We ran r2SCAN on NpEu2SrO6 (No. 12) and found that its electronic density of states N(EF) with SO coupling is 1.09 per eV per atom.

When SnInNaF6 (No. 102) is calculated with r2SCAN shifted to the HSE06 gap, the long-wavelength refractive index is 1.60, the high-frequency dielectric constant is 2.57, the refractive index n (λ = 589 nm) is 1.64, the double refraction at long wavelengths is 0.017, the birefringence at 589 nm is 0.016 and the Vd is 24.

When melt-quenched amorphous Te-Ge-In (21 at.% Ge and 19 at.% In, balance Te) is calculated with r2SCAN with HSE06's shift (remark: a learned potential made the glass; this method failed a lab check: Tauc gap, between like materials), the theoretical optical band gap Eg from the Tauc plot is 0.648 eV.

When ZnMgSrSi2 (No. 82) is calculated with SCAN+rVV10 (remark: doubtful: it includes the strain energy of another functional's geometry), the E − E(I-4m2 ordering) is 4.877 meV/atom.

We ran r2SCAN on Cu2Ti2O5 (P-1) and found that its density is 3.56 g/cc, its formation energy with respect to competing phases is 98 meV/atom and its E_coh is 5.77 eV/atom.

When Sr4Bi2N (Cmmm) is calculated with r2SCAN+rVV10, the wavelength of the dip in reflectivity is 650 nm and the reflectance at the dip minimum is 20 %.

We ran r2SCAN on Cu2BaO3 (No. 65) (at T = 600 K) and found that its κph is 3.2 W/(m·K), its lattice contribution to thermal conductivity in the isotopically pure limit is 3.2 W/(m·K), its lattice thermal conductivity at a grain size of 100 nm is 2.5 W/(m·K), its lattice thermal diffusivity (D_lat) is 1.2 mm²/s, its volumetric heat capacity at constant volume is 2.65 MJ/(m³ K) and its heat-capacity-weighted anharmonic linewidth-to-frequency ratio in percent is 6.2.

We ran r2SCAN on GaBe2CuTe4 (No. 121) and found that its κL along a at 300 K (BTE, r2SCAN) is 20.95 W/(m·K), its b-axis lattice thermal conductivity at 300 K from the Boltzmann transport equation with r2SCAN is 20.95 W/(m·K), its phonon thermal conductivity along the c axis at 300 K from r2SCAN Boltzmann transport calculations is 17.53 W/(m·K), its phonon mean free path at which the normalized cumulative κL reaches 0.5 (BTE with r2SCAN, T = 300 K) is 157.6 nm, its average LTC at 300 K excluding isotope scattering, from r2SCAN Boltzmann transport calculations is 21.00 W/(m·K) and its fractional four-phonon contribution to the inverse lifetime of heat-carrying phonons at 300 K from Boltzmann transport theory at the r2SCAN level is 10.4 %.

We ran rev-vdW-DF2 on AlPt2Ti (No. 123) and found that its average DOS within approximately ±0.2 eV of the Fermi level is 0.729 states/eV per atom and its mean Fermi speed is 3.494 10⁵ m/s.

When K2CsH6N3 (No. 8) is calculated with PBEsol, the V/N is 15.0 A^3/atom.

When Os(0001) on CuAlO2(01−12) (delafossite structure) is calculated with r2SCAN+rVV10 (remark: this method failed a lab check: a work of adhesion's change between two substrates), the work of interfacial separation per unit area is 1.56 J/m2, the work of adhesion (lesser of the work of separation and twice the metal surface energy) is 1.56 J/m2 and the contact angle is 125 degrees.

We ran r2SCAN on MnSrSi (No. 129) and found that its a is 3.972 Å, its lattice constant c is 9.384 Å, its density is 3.828 g/cc, its ⟨dNN⟩ is 2.665 Å and its mean interatomic distance between manganese and its 4 nearest neighbouring atoms is 2.397 Å.

When the (10-12) surface plane of Sn2Ag2ScY (No. 156) (half a layer of Ag termination above Sn) is calculated with r2SCAN, the average surface energy is 1.13 J/m2 and the mean tensile surface stress averaged over in-plane directions is 1.0 N/m.

We ran r2SCANh on wurtzite-stannite CZTS and found that its theoretical minimum direct energy gap is 1.13 eV, its density is 4.60 g/cc and its formation energy with respect to competing phases is 7 meV/atom. In the lab, Cu2ZnSnS4 (kesterite, I-4) shows a density of 4.547 g/cm³ (powder, X-ray density, X-ray diffraction).

We ran r2SCAN on ZrNiF6 (No. 225) (biaxial ε∥ = -0.75%, (001) plane) and found that its lowest optical phonon frequency at Γ (imaginary shown as negative) is -61.51 1/cm.

We ran r2SCAN on a neutral Si vacancy in SrTiSi2O7 (Cmcm) (Si-rich) and found that its formation enthalpy is 12.77 eV.

When Cu2CaGeS4 (No. 121) is calculated with r2SCAN, the orientationally averaged effective hole mass (harmonic average) is 0.895 m_e.

We ran r2SCAN on LaCa3S4 (No. 65) and found that its shortest Ca–S distance is 2.83 Å and its shortest La–S distance is 2.90 Å.

When the (100) surface plane of Ga2Sr2O5 (No. 61) (half a layer of Sr2O2 termination above Ga, O, O, O, Ga, SrO, SrO, Ga, O, O, O, Ga, Sr2O2 and Ga) is calculated with r2SCAN, the surface energy γ is 1.04 J/m2.

When TiGa2O5 (No. 4) is calculated with r2SCAN (remark: signs depend on the cell's orientation), the piezoelectric strain constant d34 is -0.3 pC/N and the piezoelectric strain constant d36 is -0.1 pC/N.

We ran r2SCAN on AuNa2As (No. 63) and found that its r2SCAN-calculated gap in the absence of spin-orbit effects is 0.58 eV.

When Rb2Pb4O7 (P-1) is calculated with r2SCAN shifted to the HSE06 gap, the theoretical energy difference ΔE (absorption onset minus band gap) is 0.12 eV, the photon energy hν at the 10 per micron onset of direct absorption is 3.38 eV, the direct contribution to the absorption coefficient at 589 nm is 2.0 per μm and the ideal solar cell efficiency for a 0.5 μm thick absorber with direct absorption only is 18.7 %.

We ran r2SCAN+rVV10 on Pu2LiCs3Se6 (No. 12) and found that its electron DOS mass mde is 7.9 m_e, its 300 K effective density of conduction-band states NC is 5.5e+20 cm⁻³, its ΔE to next CB (same spin) is 0.02 eV, its energy offset to the CBM of the other spin channel is 1.62 eV, its mh is 7.5 m_e and its density of states effective mass of holes is 7.2 m_e.

When the (10-14) surface of BaBiPdNbO6 (R3) is calculated with r2SCAN (remark: may be polar), the surface energy γ is 0.70 J/m2.

When GaCuRhMg (No. 216) is calculated with optB88-vdW, the V/N is 14.4 A^3/atom.

We ran r2SCAN on the (011) surface plane of cesium triborate (No. 19) (O termination above CsB) and found that its surface energy γ is 0.48 J/m2.

We ran r2SCAN + spin-orbit coupling on Cu3AsS4 (P-43m) (remark: The undoped crystal's own electrons and holes change the coefficient by 10 μV/K or more up to 10²¹ per cm³ at 300 K, up to 10²¹ at 600 K and up to 10²¹ at 900 K, and the second set's often at heavier doping and lower temperature too. Those values hang on the overlap, and on giving electrons and holes the same relaxation time. r2SCAN can close a real gap. HSE06 gives these bands no gap) and found that its intrinsic carrier concentration ni at T = 300 K is 1.1e+21 cm⁻³, its intrinsic carrier concentration ni at T = 600 K is 1.2e+21 cm⁻³ and its intrinsic carrier concentration ni at T = 900 K is 1.3e+21 cm⁻³.

When the oxygen self-interstitial (O(i)) in scheelite lutetium orthovanadate is calculated with r2SCAN with HSE06 band edges, the number of unpaired electrons (q = +2) is 0.00, the number of unpaired electrons (q = +1) is 1, the number of unpaired electrons (q = 0) is 0.00 and the number of unpaired electrons (q = -2) is 0.00.

When PaPmBa2S6 (No. 14) is calculated with r2SCAN+rVV10, the electron DOS mass mde is 20 m_e, the 300 K effective density of conduction-band states NC is 2.3e+21 cm⁻³, the energy difference between the first and second conduction bands is 0.00 eV, the mh is 4.0 m_e, the density of states effective mass of holes is 9.9 m_e and the effective density of states for holes at T = 300 K is 7.8e+20 cm⁻³.

When ZrGa2 on a diamond (110) substrate is calculated with r2SCAN with HSE06 band edges (remark: this method failed its lab check), the Schottky barrier Φn is 4.42 eV and the Schottky barrier Φp is 0.88 eV.

We ran PBEsol on Pd4Mg3Sb (No. 166) and found that its average DOS within approximately ±0.4 eV of the Fermi level is 0.316 states/eV per atom.

We ran PBEsol+DMFT on GaNiFeTa (No. 119) and found that its largest persistent d-electron local moment in the paramagnet is 0.868 Bohr magnetons, its largest instantaneous d-shell moment m_inst is 1.847 Bohr magnetons and its m*/m_band is 1.981.